MgNi2Pd9Te2 (P4/mmm) by r2SCAN => volume of the unit cell (14 atoms) 230.4 Å³, volume per atom 16.46 Å³
Rb3LiMg2Cl8 (P-3m1) by r2SCAN+rVV10 => unit cell volume (14 atoms) 391.7 Å³
Ti5CrCo6 (Cmmm) by r2SCAN => cell volume (Z = 2) 313.7 Å³, volume per atom 13.07 Å³
BaZrO2 (P4mm) by r2SCAN => unit cell volume 1521 Å³, number of atoms in the cell 76
La2SiB7 (Cmmm) by r2SCAN => volume of the conventional unit cell 491.6 Å³, number of atoms in the cell 40, volume per atom 12.29 Å³
BiInO4 (P21/c) by r2SCAN => volume of the conventional unit cell 160.9 Å³, number of atoms in the cell 12
Ni2GeSi (P21/m) by MACE-MPA-0 (machine-learned potential) => cell volume V (8 atoms) 103.1 Å³
MgTiSi2O7 (C2) by rigid-ion Morse (force field) => conventional cell volume 240.4 Å³, number of formula units Z 2
LiY2Al3 (P63/mmc) by r2SCAN => unit cell volume (12 atoms) 245.6 Å³
alpha-zirconium (P63/mmc) by PBEsol => unit cell volume 44.97 Å³, number of atoms in the cell 2
UIrPt4 (F-43m) by r2SCAN => unit-cell volume 412.1 Å³, number of formula units Z 4
Hf2ZrTiO8 (P-4m2) by PBEsol => unit-cell volume 127.2 Å³, number of formula units Z 1
TaV7W2Cr2 (I4mm) by r2SCAN => unit cell volume 329.8 Å³, number of atoms in the cell 24
Sr2Au2Sn (Immm) by r2SCAN => volume of the unit cell 274.6 Å³, number of atoms in the cell 10
lithium (Im-3m) by PBEsol => conventional cell volume (2 atoms) 40.24 Å³
KNaCa2Cl2Br4 (Amm2) by r2SCAN+D3(BJ) => volume of the conventional unit cell 570.7 Å³, number of formula units Z 2
YLuSi2O7 (C2/m) by MACE-MPA-0 (machine-learned potential) => unit cell volume (44 atoms) 575.1 Å³
B1 zirconium nitride by optB86b-vdW => unit cell volume 95.98 Å³, number of formula units Z 4
Sc2Zr3Zn2 (R3m) by PET-MAD-S 1.6 (machine-learned potential) => volume of the unit cell (hexagonal axes, Z = 3) 437.3 Å³
LiNiMn3F12 (Fdd2) by r2SCAN+U => unit-cell volume 1621 Å³, number of formula units Z 8
Pt10SnPb (Pmmm) by HISS => conventional cell volume 191.3 Å³, number of formula units Z 1, volume per atom 15.94 Å³
Cd4In2AsPN8 (Pm) by r2SCAN => cell volume V 223.2 Å³, number of atoms in the cell 16
Ca3ZnAl3Sn2 (P-62m) by PET-OMat-S (machine-learned potential) => unit cell volume (Z = 1) 212.4 Å³
CuAlSiSe4 (I-4) by HSE06 => volume of the conventional unit cell (Z = 2) 320.6 Å³